DFT results

crystal, space group, functional, result
zinc titanium oxide (ZnTiO3), Cmc2_1, r2SCAN, electron-phonon contribution to the band gap temperature coefficient at room temperature (fixed lattice) -0.70 meV/K; zero-point vibrational correction to the bandgap without lattice expansion -604 meV; electron-phonon renormalization of the band gap at room temperature (fixed lattice) -713 meV
CuPt-ordered InAs0.5P0.5, -, r2SCAN, temperature derivative of the energy gap at room temperature -0.31 meV/K; zero-point renormalization of the band gap -52 meV; ΔEg at room temperature relative to the static-lattice gap -116 meV; temperature-induced bandgap shift from 0 K to 300 K -64 meV; average electronic permittivity εel 11.10